{"compound": "barium ferroniobate", "space_group": "Fm-3m, cubic", "method": "r2SCAN", "remark": "not the ground state", "volume of the unit cell [Å³]": 534.1, "number of formula units Z": 4, "volume per atom [Å³]": 13.35}
{"compound": "YSc6N7", "space_group": "C2/m, monoclinic", "method": "TPSS", "volume of the conventional unit cell (Z = 2) [Å³]": 334.5, "volume per atom [Å³]": 11.95}
{"compound": "TbB4", "space_group": "P4/mbm", "method": "vdW-DF3-opt2", "unit cell volume (Z = 4) [Å³]": 201.4}
{"compound": "CoTiF6", "space_group": "R-3", "method": "r²SCAN+U", "conventional cell volume (hexagonal axes) [Å³]": 313.4, "number of atoms in the cell": 24}
{"compound": "Cd3TeSe2", "space_group": "Cc, monoclinic", "method": "r²SCAN+rVV10", "unit cell volume (Z = 4) [Å³]": 727.7}
{"compound": "Hf3TiS8", "space_group": "P2/m, monoclinic", "method": "PET-MAD-S 1.6+D3(BJ) (machine-learned potential)", "volume of the unit cell [Å³]": 258.0, "number of formula units Z": 1}
{"compound": "GdUTe4", "space_group": "Imm2, orthorhombic", "method": "r2SCAN", "volume of the conventional unit cell (12 atoms) [Å³]": 378.8}
{"compound": "MgAgSe2O6", "space_group": "C2/m, monoclinic", "method": "SevenNet-l3i5 (machine-learned potential)", "volume of the conventional unit cell (20 atoms) [Å³]": 315.7}
{"compound": "InGaScN3", "space_group": "I4mm, tetragonal", "method": "MACE-MPA-0 (machine-learned potential)", "unit cell volume (Z = 2) [Å³]": 145.4}
{"compound": "BaFe2GeO6", "space_group": "Cc, monoclinic", "method": "PBE+U", "cell volume (40 atoms) [Å³]": 544.4}
{"compound": "Y3Au3Sb4", "space_group": "I-43d, cubic", "method": "r2SCAN", "unit cell volume (Z = 4) [Å³]": 972.0}
{"compound": "Bi3SbTe6", "space_group": "Cm, monoclinic", "method": "r²SCAN+D3(BJ)", "cell volume V [Å³]": 701.2, "number of atoms in the cell": 20}